Calculated properties

Formula & Symmetry & Case & Functional & Remark & Result \\
\hline
Cu1 In1 Nb2 & P4/mmm & - & r2SCAN meta-GGA & - & optical dielectric constant (real part, 633 nm) 0.83; optical dielectric constant (imaginary part, 633 nm) 18 \\
O4 Si1 Sr2 & Fddd & - & r2SCAN meta-GGA & - & static ε$_r$ 8.2 \\
RbPuI4 & C2/m & - & r2SCAN+rVV10 & - & J$_s$ 0.21 T \\
In1 Pd1 Sr1 & P$\bar{6}$2m & (10$\bar{1}$0) surface plane, t$_{film}$ = 6.5 Å & DFT (PBEsol) & - & surface energy γ 0.81 J/m² \\
tetragonal PdHg(110) on monoclinic SrBi$_2$O$_4$(100) & - & - & r2SCAN+rVV10 & this method failed a lab check: work of separation & work of separation 0.626 J/m² \\
La3CuAl2O9 & P-3m1 & - & r2SCAN meta-GGA & - & occupation n_3p per Al atom 0.6; Al 3p-band center vs. VBM (occupied states) -4.29 eV; occupation n_2p per O atom 5.0; O 2p-band center vs. VBM (occupied states) -2.49 eV \\
fergusonite GdNbO$_4$(110)/orthorhombic AlTaO$_4$(010) interface & - & - & r2SCAN+rVV10 with HSE06 band edges & 4f levels left out & valence-band edge of GdNbO$_4$ above that of AlTaO$_4$ -0.410 eV; conduction-band edge of GdNbO$_4$ above that of AlTaO$_4$ -0.206 eV \\
Cu4 Pt3 & R3 & - & r2SCAN meta-GGA & - & reflectance at 450 nm 59 %; reflectance at 550 nm 62 %; reflectance at 633 nm 64 %; reflectance at 650 nm 65 % \\
Co1 Mn2 Rh9 & P4/mmm & - & r2SCAN meta-GGA & - & mean atomic volume 13.6 Å³ per atom \\
CrIr4CuGa2 & P4/mmm & - & r2SCAN meta-GGA & - & Bader partial charge averaged over Cr sites 1.13 e; Bader partial charge averaged over Ir sites -0.78 e; Bader partial charge averaged over Cu sites 0.33 e; Bader partial charge averaged over Ga sites 0.83 e \\
tetragonal AlInAs$_2$(001) [zincblende (100)]/chalcopyrite ZnSnSb$_2$(100) interface & - & - & r2SCAN+rVV10 with HSE06 band edges & - & valence-band edge of AlInAs$_2$ above that of ZnSnSb$_2$ -0.60 eV; conduction-band edge of AlInAs$_2$ above that of ZnSnSb$_2$ 0.43 eV \\
Ba1 Si1 Zn1 & P6$_3$/mmc & electron transport & r2SCAN with spin–orbit coupling & The undoped crystal's own electrons and holes change the coefficient by 10 μV/K or more up to 10²¹ per cm³ at 300 K, up to 10²¹ at 600 K and up to 10²¹ at 900 K, and the second set's often at heavier doping and lower temperature too. Those values, of which some even have their sign reversed, hang on the overlap, and on giving electrons and holes the same relaxation time. r2SCAN can close a real gap. HSE06 gives these bands no gap & Seebeck coefficient S at T = 600 K and doping concentration 1e+18 cm⁻³ -2 μV K⁻¹; Seebeck coefficient S at T = 600 K and doping concentration 1e+19 cm⁻³ -2 μV K⁻¹; Seebeck coefficient S at T = 600 K and doping concentration 1e+20 cm⁻³ -2 μV K⁻¹; Seebeck coefficient S at T = 600 K and doping concentration 1e+21 cm⁻³ -7 μV K⁻¹ \\
Cd1 Ge1 O5 Pt1 & C2/c & F$_\text{O}$ defect, Wyckoff position 4e at (0, 0.09, 0.25) & r2SCAN with HSE06 band edges & - & zero-phonon line (ZPL) for hole capture at q = 0 1.75 eV; Franck–Condon relaxation energy on hole trapping by the 0 charge state 0.60 eV; mean energy of the phonons coupled to hole capture by a centre of charge 0 59 meV; lower bound on the electron–phonon coupling strength (Huang–Rhys S) for hole capture at defect charge 0 10.3; classical barrier for nonradiative hole capture in charge state 0 0.55 eV; PL peak position for radiative hole capture by the 0 charge state 1.15 eV \\
Br7 Pu3 Se1 & P3m1 & - & r2SCAN+rVV10 shifted to the HSE06 gap & - & refractive index at 589 nm (E ⊥ c) 2.05; refractive index along the c axis at 589 nm 1.86 \\
Ta6W5Al & Immm & - & r2SCAN meta-GGA & - & formation enthalpy -0.12 eV atom⁻¹ \\
Mg1 O6 Ta2 & C2/m & - & DFT (PBEsol) & doubtful & m$_e$* 1.47 m₀ \\
InAlTe3 & Cc & - & r2SCAN+rVV10 and r2SCAN & signs depend on the cell's orientation & d$_{11}$ 3.8 pC/N; d$_{12}$ -4.1 pC/N; d$_{13}$ 1.0 pC/N; d$_{15}$ 4.3 pC/N; d$_{24}$ -2.5 pC/N; d$_{26}$ -5.0 pC/N \\
Mo1 Pt1 Ti1 V1 & F$\bar{4}$3m & - & r2SCAN meta-GGA & - & optical dielectric constant (real part, 633 nm) 9.1; optical dielectric constant (imaginary part, 633 nm) 40 \\
Ca2 Cu1 P3 Zn2 & P6$_3$/mmc & Al$_\text{Zn}$ defect & DD-RSH-CAM & - & charge-state transition level (+1/0) referenced to the VBM 0.92 eV; donor ionization energy (+1/0) 0.02 eV \\
Cu1 Ge1 La3 Se7 & P6$_3$ & V$_\text{La}$ defect & r2SCAN+rVV10 with HSE06 band edges & further charges may be stable & charge-state transition level (-2/-3) referenced to the VBM 1.05 eV; charge-state transition level (-2/-3) under the CBM 1.09 eV \\
Hf2 Nb2 Zn1 & I4/mmm & - & r2SCAN meta-GGA & - & Tc with μ* = 0.10 8.7 K; Tc with μ* = 0.16 5.4 K \\
CaIrPtSi2 & P4/nmm & - & HSE06 hybrid DFT & - & density of states within about 0.4 eV of the Fermi energy 0.291 states/eV per atom \\
Pnma CaTiO3(010) on Pnma Ba3GeO(010) & - & - & r2SCAN+rVV10 with HSE06 band edges & - & valence-band edge of CaTiO$_3$ above that of Ba$_3$GeO -3.60 eV; conduction-band edge of CaTiO$_3$ above that of Ba$_3$GeO -0.26 eV \\
Im-3m Na(110) on P6/mmm ZrB2(11-20), fit 4 & - & - & r2SCAN+rVV10 & - & work of separation 1.65 J/m²; d$_{min}$ (film–substrate) 2.68 Å; contact potential difference Φ(Na) − Φ(ZrB$_2$) -1.23 eV \\